{"compound": "U2Rh6B", "space_group": "Fm-3m", "method": "r²SCAN", "mean atomic volume [Å3/atom]": 15.2}
{"compound": "BaRh2", "space_group": "Fd-3m", "method": "r²SCAN", "mean atomic volume [Å3/atom]": 20.2}
{"compound": "Rb2LiLuSb2", "space_group": "P-4m2", "method": "r²SCAN", "formation energy per atom [eV atom⁻¹]": -0.86}
{"compound": "ScCu2", "space_group": "I4/mmm", "method": "PET-MAD-S 1.6 (machine-learned potential)", "G_VRH [GPa]": 41.94, "Young's modulus E in the Hill approximation [GPa]": 110.4, "elastic stiffness coefficient c11 [GPa]": 119.1, "elastic stiffness coefficient c12 [GPa]": 91.86, "elastic stiffness coefficient c13 [GPa]": 77.92, "elastic stiffness coefficient c33 [GPa]": 172.3}
{"compound": "rhombohedral lanthanum aluminum oxide", "system": "(0001) in-plane biaxial strain of -0.5%", "method": "PBE0@PBE", "calculated minimum direct band gap [eV]": 6.654, "experiment": "unstrained LaAlO3 (perovskite, R-3c): band gap 5.6 eV"}
{"compound": "Be5Au", "space_group": "F-43m", "system": "silicon-for-beryllium substitution (Si_Be) (6-fold site), 2.5% Si-doped", "method": "GGA-PBE", "DOS within ~0.4 eV of E_F [states/eV per atom]": 0.172}
{"compound": "AcPuSn", "space_group": "I4/mmm", "method": "GGA-PBE", "formation energy per atom [eV atom⁻¹]": -0.47}
{"compound": "BP, doped with 10^18.2 cm⁻³ Be, grown at 1100 °C with anion share 0.45", "method": "VASP (PBEsol with hybrid band edges)", "log10 of the hole concentration in cm⁻³": 17.96, "acceptor ionisation energy [eV]": 0.0792, "log₁₀ of the concentration of compensating charges in cm⁻³": 13.2, "supersaturation of the dopant [eV]": -0.398}